Computed values

crystal, symmetry, case, method, remark, result
β-strontium cyanamide, -, "point defect Si(N), under the most favorable growth conditions for the defect", r²SCAN with HSE06 band edges, further charges may be stable, formation energy (EF = Eg/2) 4.75 eV
NaTlCO3, "C2/m, no. 12", -, r2SCAN meta-GGA, -, density-of-states mass of conduction electrons 0.65 m₀; CB effective density of states at 300 K 1.3e+19 per cm³; gap to the next-higher conduction band 1.34 eV; valence-band hole effective mass 1.2 m₀; mdh* 4.9 m₀; effective density of states in the valence band at 300 K 2.7e+20 per cm³